* Mn5(TeO3)4Cl2 [P21/c]: r²SCAN+U+rVV10 (remark: the magnetic order is undecided) max. atomic moment 4.24 Bohr magnetons, magnetisation μ$_{0M}$ 0.16 T, energetic preference for ferromagnetism over the lowest-lying alternative ordering -15 meV per magnetic atom
* NaCaAlIrO$_6$ [P4/n]: r²SCAN max. atomic moment 1.00 Bohr magnetons, magnetisation μ$_{0M}$ 0.00 T, energetic preference for ferromagnetism over the lowest-lying alternative ordering -132 meV per magnetic atom
* TiVCu [P4/nmm]: r²SCAN max. atomic moment 1.09 Bohr magnetons, magnetisation μ$_{0M}$ 0.00 T, magnitude of the spin polarization at the Fermi level 0.00 %, energetic preference for ferromagnetism over the lowest-lying alternative ordering -16 meV per magnetic atom
* Rh$_4$O$_3$ [Pmmm]: r²SCAN (remark: the magnetic order is undecided) max. atomic moment 0.10 Bohr magnetons, magnetisation μ$_{0M}$ 0.01 T, magnitude of the spin polarization at the Fermi level 2 %, energetic preference for ferromagnetism over the lowest-lying alternative ordering 0.0 meV per magnetic atom
* Co$_3$NiSn$_2$ [P2$_1$/m]: r²SCAN (remark: the magnetic order is undecided) max. atomic moment 1.95 Bohr magnetons, magnetisation μ$_{0M}$ 0.46 T, magnitude of the spin polarization at the Fermi level 27 %, energetic preference for ferromagnetism over the lowest-lying alternative ordering -2 meV per magnetic atom
* Fe$_4$Ni$_2$Pt [P4/mmm]: r²SCAN max. atomic moment 3.10 Bohr magnetons, magnetisation μ$_{0M}$ 1.83 T, magnitude of the spin polarization at the Fermi level 63 %, energetic preference for ferromagnetism over the lowest-lying alternative ordering 19 meV per magnetic atom
* YVI5 [C2/m]: r²SCAN+U+rVV10 (remark: the magnetic order is undecided) max. atomic moment 2.68 Bohr magnetons, magnetisation μ$_{0M}$ 0.13 T, energetic preference for ferromagnetism over the lowest-lying alternative ordering 0.0 meV per magnetic atom
* Gd$_2$SiI$_2$ [R$\bar{3}$m]: r²SCAN max. atomic moment 7.06 Bohr magnetons, magnetisation μ$_{0M}$ 0.00 T, energetic preference for ferromagnetism over the lowest-lying alternative ordering -14 meV per magnetic atom